Calculated properties

r²SCAN+rVV10 gives C₁₀H₁₆Cl₄CoN₆O₂ (C2/c) a mean Bader charge (Co) of 1.15 e, a mean Bader charge (C) of 0.80 e, a mean Bader charge (O) of -1.25 e, a mean Bader charge (N) of -1.33 e, a mean Bader charge (H) of 0.26 e and a mean Bader charge (Cl) of -0.69 e.
DFT (r2SCAN) gives Zn₁₆CuY₂ (R3m) a mean Bader charge (Y) of 1.63 e, a mean Bader charge (Cu) of -0.28 e and a mean Bader charge (Zn) of -0.19 e.
r²SCAN+rVV10 gives LiRbTeI₆ (P312) a mean Bader charge (Rb) of 0.83 e, a mean Bader charge (Li) of 0.90 e, a mean Bader charge (Te) of 0.95 e and a mean Bader charge (I) of -0.45 e.
r²SCAN+rVV10 gives TaRb₂Br₄F₂ (C2/m) a mean Bader charge (Rb) of 0.87 e, a mean Bader charge (Ta) of 2.35 e, a mean Bader charge (Br) of -0.66 e and a mean Bader charge (F) of -0.73 e.
DFT (r2SCAN) predicts that Cu₄La (I-4m2) has a mean Bader charge (La) of 1.45 e and a mean Bader charge (Cu) of -0.36 e.
DFT (r2SCAN) gives In₂Au₃Ag₇ (Cmmm) a mean Bader charge (Ag) of 0.02 e, a mean Bader charge (Au) of -0.43 e and a mean Bader charge (In) of 0.56 e.
DFT (r2SCAN) predicts that Pd₆NiTa₂ (Fmmm) has a mean Bader charge (Ta) of 1.51 e, a mean Bader charge (Ni) of -0.20 e and a mean Bader charge (Pd) of -0.47 e.
r²SCAN+rVV10 gives Ba₆Si₂I₃Cl (C2/m) a mean Bader charge (Ba) of 1.28 e, a mean Bader charge (Si) of -2.11 e, a mean Bader charge (I) of -0.85 e and a mean Bader charge (Cl) of -0.90 e.
DFT (r2SCAN) gives NiEuGe (P2₁/c) a mean Bader charge (Eu) of 1.29 e, a mean Bader charge (Ni) of -0.58 e and a mean Bader charge (Ge) of -0.71 e.
DFT (r2SCAN) gives MgIrSi (Pnma) a mean Bader charge (Mg) of 1.64 e, a mean Bader charge (Ir) of -2.34 e and a mean Bader charge (Si) of 0.70 e.
DFT (r2SCAN) predicts that ZrTi2W (P4/mmm) has a mean Bader charge (Zr) of 0.14 e, a mean Bader charge (Ti) of 0.81 e and a mean Bader charge (W) of -1.72 e.
DFT (r2SCAN) predicts that SnRuCoMn (F-43m) has a mean Bader charge (Mn) of 0.69 e, a mean Bader charge (Co) of -0.14 e, a mean Bader charge (Ru) of -0.92 e and a mean Bader charge (Sn) of 0.37 e.